Cu6SnGe [Pmm2] by r2SCAN meta-GGA → CIELAB a* − b* 1.5